rhombohedral Zn (R-3m) was studied in r2SCAN, where its zinc 3d occupation number per atom equals 10 and its mean energy of the filled zinc 3d states measured from the Fermi level equals -7.90 eV.
Within r2SCAN, monoclinic Ba$_2$Zn$_3$In$_2$ (C2/m) is found to have an elastic modulus c$_{46}$ of 2.7 GPa.
Within r2SCAN with HSE06 band edges, the GaN(000-1)–CaSi$_2$ interface (remark: this method failed its lab check) is found to have an electron barrier height of 0.73 eV and a hole barrier height of 2.43 eV.
orthorhombic ordered Bi$_2$Se$_{1.5}$S$_{1.5}$ (Pmc2$_1$) was studied in r2SCAN+rVV10, where its density equals 7.29 g/cm^3, its energy relative to the most stable decomposition products equals 11 meV per atom and its cohesive energy equals 3.17 eV/atom.